Simulation summary

crystal & symmetry & method & energy above hull [meV/atom] & cohesive energy [eV/atom] & states at Fermi level [per eV per atom] & unenhanced Sommerfeld coefficient [mJ/(mol K²)] & density [g/cm³] & formation energy with spin-orbit coupling [eV/atom] \\
\hline
tetragonal Ga$_3$Pd$_{12}$W & No. 123 & r2SCAN & 40 & 4.47 & 0.48 & 18.2 & 11.76 & -0.364 \\
orthorhombic Au$_2$Mg$_5$Ge & No. 55 & r2SCAN & 77 & 2.81 & 0.28 & 5.28 & 6.32 & -0.408 \\